Computed values

Calculations on Co3CuAl3 [R3m] with HSEsol (remark: another spin order may be lower) yield a net magnetic moment of 5.09 μB per formula unit.
Calculations on Cu2NiTaO6 [P1] with r2SCAN+U yield a net magnetic moment of 1.0 μB per formula unit.
Calculations on Ti$_3$BeC$_3$ [P6$_3$/mmc] with PBEsol yield a net magnetic moment of 0.00 μB per formula unit.
With r2SCAN+rVV10, we obtain for CsAgCd$_2$Te$_3$ [P4$_2$/mmc] a net magnetic moment of 0.00 μB per formula unit.
Calculations on cubic antiperovskite Ni$_3$CuN with r2SCAN yield a net magnetic moment of 1.02 μB per formula unit.
With PBE+U, we obtain for LiFeSO$_4$ [Cmcm] a net magnetic moment of 0.00 μB per formula unit.
With r2SCAN, we obtain for Ba$_3$Ga$_3$N$_5$ [C2/c] a net magnetic moment of 0.00 μB per formula unit.
With r2SCAN, we obtain for In$_2$SnTe [P4/nmm] a net magnetic moment of 0.00 μB per formula unit.
With r2SCAN, we obtain for Pt$_2$CuZn [Fm-3m] a net magnetic moment of 0.00 μB per formula unit.
With PBE, we obtain for L21 Fe2CoGa [Fm-3m] a net magnetic moment of 6.07 μB per formula unit.
Calculations on CsLiSnAs$_2$ [I-4m2] with r2SCAN yield a net magnetic moment of 0.00 μB per formula unit.
With r2SCAN, we obtain for ZrTiGe [P4/nmm] a net magnetic moment of 0.00 μB per formula unit.
Calculations on Hg2MnPt3Se6 [P-3m1] with r2SCAN yield a net magnetic moment of 3.80 μB per formula unit.
Calculations on Ce$_3$Cu$_4$Sn$_4$ [Immm] with r2SCAN yield a net magnetic moment of 0.00 μB per formula unit.
With r2SCAN+rVV10, we obtain for ZrRuF$_8$ [P2$_1$/c] a net magnetic moment of 0.00 μB per formula unit.
With PBE, we obtain for CsAgBr2 [Cmcm] a net magnetic moment of 0.00 μB per formula unit.